Simulation summary

Sn₃As₂Te₂S₄ (R3̄m) | r²SCAN+rVV10 | energy above hull 87 meV/atom | cohesive energy 3.33 eV/atom | density 5.42 g/cm³ | formation energy with spin-orbit coupling -0.243 eV/atom
BaSbAsO6 (P312) | r2SCAN | energy above hull 17 meV/atom | cohesive energy 4.70 eV/atom | density 5.40 g/cm³ | formation energy with spin-orbit coupling -1.973 eV/atom
SrIr₂O₆ (P3̄1m) | r2SCAN | energy above hull 13 meV/atom | cohesive energy 5.08 eV/atom | density 7.46 g/cm³ | formation energy with spin-orbit coupling -1.433 eV/atom
Li₃Fe₂(PO₄)₂F₂ (P1̄) | r²SCAN+U | energy above hull 29 meV/atom | density 3.38 g/cm³
Rb₂CdI₂Cl₂ (Ama2) | r²SCAN+rVV10 | energy above hull 33 meV/atom | cohesive energy 2.84 eV/atom | density 3.85 g/cm³ | formation energy with spin-orbit coupling -1.611 eV/atom
CsCaAs (P4/nmm) | r²SCAN+rVV10 | energy above hull 0.0 meV/atom | cohesive energy 3.10 eV/atom | density 3.78 g/cm³
LaGeS₃ (P2₁/c) | r2SCAN | energy above hull 21 meV/atom | cohesive energy 4.79 eV/atom | density 4.24 g/cm³
Fr₂SnAt₂Cl₂ (I4/mmm) | r²SCAN+rVV10 | energy above hull 0.0 meV/atom | density 5.73 g/cm³ | formation energy with spin-orbit coupling -1.414 eV/atom
Tl₂Y₂US₆ (C2/m) | r²SCAN+rVV10 | energy above hull 31 meV/atom | cohesive energy 5.16 eV/atom | density 5.46 g/cm³ | formation energy with spin-orbit coupling -1.694 eV/atom
U₂Cm₃O₁₀ (Cm) | r²SCAN+U | energy above hull 14 meV/atom | density 11.35 g/cm³
Cr₂VI₆ (C2/m) | r²SCAN+U+rVV10 | energy above hull 15 meV/atom | density 5.07 g/cm³ | formation energy with spin-orbit coupling -0.605 eV/atom
RbCdI₃·H₂O (Cc) | r²SCAN+rVV10 | energy above hull 11 meV/atom | cohesive energy 2.85 eV/atom | density 4.21 g/cm³ | formation energy with spin-orbit coupling -1.086 eV/atom [measured: density = 3.9 g/cm³ (single crystal, measured density)]